Within r2SCAN, Ca2Pt3Sn (space group R-3m) is found to have a width of the photon-energy range with hyperbolic dispersion of 0.00 eV and an average interband ε₂ between 800 and 2500 nm of 40.
ZnSiSb2 (space group I-42d) was studied in r2SCAN with spin–orbit coupling (remark: The undoped crystal's own electrons and holes change the coefficient by 10 μV/K or more up to 10¹⁹ per cm³ at 900 K, and the second set's often at heavier doping and lower temperature too. Those values hang on the gap, and on giving electrons and holes the same relaxation time. r2SCAN usually makes a gap too narrow. HSE06 gives these bands a gap of 1.02 eV), where its intrinsic carrier density at 600 K equals 4.7e+16 cm^-3 and its intrinsic carrier density at 900 K equals 9.9e+17 cm^-3.
FeCo$_{4}$In$_{5}$ (space group P4/mmm, tetragonal) was studied in PET-OMat-S (machine-learned potential) (remark: without LO-TO splitting), where its highest Γ-point phonon frequency equals 200 cm^-1.
A Sb antisite on the As site in Ca$_{6}$Sb$_{2}$AsP (space group P2$_{1}$/c, monoclinic) (in the growth that favours it most) was studied in r2SCAN+rVV10 with HSE06 band edges, where its defect formation enthalpy with the Fermi energy at midgap equals 0.64 eV.